[r2SCAN] Zr2RhZn (space group P4/mmm): elastic constant C11 = 185 GPa, elastic constant C12 = 135 GPa, elastic constant C13 = 113 GPa, elastic constant C33 = 173 GPa, elastic constant C44 = 34.8 GPa, elastic constant C66 = 54.0 GPa